Co₂NiSi₂ in P4/mbm, tetragonal / r²SCAN / PDOS(E_F) of cobalt 3d orbitals per eV per atom of Co 0.68 / PDOS(E_F) of nickel 3d orbitals per eV per atom of Ni 0.79 / PDOS(E_F) of silicon 3p orbitals per eV per atom of Si 0.16
Cr₂VS₄ in Pbam, orthorhombic / r²SCAN / PDOS(E_F) of chromium 3d orbitals per eV per atom of Cr 0.32 / PDOS(E_F) of vanadium 3d orbitals per eV per atom of V 1.40 / PDOS(E_F) of sulfur 3p orbitals per eV per atom of S 0.13
V₂CS in R3̄m, rhombohedral / r²SCAN / PDOS(E_F) of vanadium 3d orbitals per eV per atom of V 0.74 / PDOS(E_F) of carbon 2p orbitals per eV per atom of C 0.064 / PDOS(E_F) of sulfur 3p orbitals per eV per atom of S 0.097
NiIrCu in Cmcm, orthorhombic / r²SCAN / PDOS(E_F) of nickel 3d orbitals per eV per atom of Ni 1.06 / PDOS(E_F) of iridium 5d orbitals per eV per atom of Ir 1.14 / PDOS(E_F) of copper 3d orbitals per eV per atom of Cu 0.22
Sr₃Ni₄In₄ in I4̄3m, cubic / r²SCAN / PDOS(E_F) of strontium 4d orbitals per eV per atom of Sr 0.36 / PDOS(E_F) of nickel 3d orbitals per eV per atom of Ni 0.62 / PDOS(E_F) of indium 5s orbitals per eV per atom of In 0.060 / PDOS(E_F) of indium 5p orbitals per eV per atom of In 0.50
NiRh₃Pt in C2/m, monoclinic / r²SCAN / PDOS(E_F) of nickel 3d orbitals per eV per atom of Ni 1.34 / PDOS(E_F) of rhodium 4d orbitals per eV per atom of Rh 1.38 / PDOS(E_F) of platinum 5d orbitals per eV per atom of Pt 0.80
MgNiRhZn in F4̄3m, cubic / r²SCAN / PDOS(E_F) of nickel 3d orbitals per eV per atom of Ni 0.67 / PDOS(E_F) of rhodium 4d orbitals per eV per atom of Rh 0.55 / PDOS(E_F) of zinc 3d orbitals per eV per atom of Zn 0.012
ZrZn₂ in P6/mmm, hexagonal / r²SCAN / PDOS(E_F) of zirconium 4d orbitals per eV per atom of Zr 1.57 / PDOS(E_F) of zinc 3d orbitals per eV per atom of Zn 0.024
FePS in Pmn2₁, orthorhombic / r²SCAN / PDOS(E_F) of iron 3d orbitals per eV per atom of Fe 0.21 / PDOS(E_F) of phosphorus 3p orbitals per eV per atom of P 0.065 / PDOS(E_F) of sulfur 3p orbitals per eV per atom of S 0.15
ZnIn₅ in P6̄m2, hexagonal / r²SCAN / PDOS(E_F) of zinc 3d orbitals per eV per atom of Zn 0.007 / PDOS(E_F) of indium 5s orbitals per eV per atom of In 0.13 / PDOS(E_F) of indium 5p orbitals per eV per atom of In 0.33
LaPtTl in P6̄2m, hexagonal / r²SCAN / PDOS(E_F) of lanthanum 5d orbitals per eV per atom of La 0.81 / PDOS(E_F) of lanthanum 4f orbitals per eV per atom of La 0.12 / PDOS(E_F) of platinum 5d orbitals per eV per atom of Pt 0.18 / PDOS(E_F) of thallium 6s orbitals per eV per atom of Tl 0.034 / PDOS(E_F) of thallium 6p orbitals per eV per atom of Tl 0.72
Y₂ScRhGa₃Ge₂ in Amm2, orthorhombic / r²SCAN / PDOS(E_F) of yttrium 4d orbitals per eV per atom of Y 0.39 / PDOS(E_F) of scandium 3d orbitals per eV per atom of Sc 0.51 / PDOS(E_F) of rhodium 4d orbitals per eV per atom of Rh 0.21 / PDOS(E_F) of gallium 4s orbitals per eV per atom of Ga 0.013 / PDOS(E_F) of gallium 4p orbitals per eV per atom of Ga 0.13 / PDOS(E_F) of germanium 4s orbitals per eV per atom of Ge 0.013
Ca₂PdZn₂P₃ in P6₃/mmc, hexagonal / r²SCAN / PDOS(E_F) of calcium 3d orbitals per eV per atom of Ca 0.10 / PDOS(E_F) of palladium 4d orbitals per eV per atom of Pd 0.41 / PDOS(E_F) of zinc 3d orbitals per eV per atom of Zn 0.001 / PDOS(E_F) of phosphorus 3p orbitals per eV per atom of P 0.22
K₃PbPu₃Se₈ in R3̄m, rhombohedral / r2SCAN+rVV10 / PDOS(E_F) of lead 6s orbitals per eV per atom of Pb 0.006 / PDOS(E_F) of lead 6p orbitals per eV per atom of Pb 0.030 / PDOS(E_F) of plutonium 6d orbitals per eV per atom of Pu 0.062 / PDOS(E_F) of plutonium 5f orbitals per eV per atom of Pu 2.71 / PDOS(E_F) of selenium 4p orbitals per eV per atom of Se 0.049
Sc₆RuIn₃ in P2₁/m, monoclinic / r²SCAN / PDOS(E_F) of scandium 3d orbitals per eV per atom of Sc 0.63 / PDOS(E_F) of ruthenium 4d orbitals per eV per atom of Ru 0.17 / PDOS(E_F) of indium 5s orbitals per eV per atom of In 0.016 / PDOS(E_F) of indium 5p orbitals per eV per atom of In 0.23
Ca₂Pd₂Pt₆P in Amm2, orthorhombic / r²SCAN / PDOS(E_F) of calcium 3d orbitals per eV per atom of Ca 0.095 / PDOS(E_F) of palladium 4d orbitals per eV per atom of Pd 0.31 / PDOS(E_F) of platinum 5d orbitals per eV per atom of Pt 0.42 / PDOS(E_F) of phosphorus 3p orbitals per eV per atom of P 0.25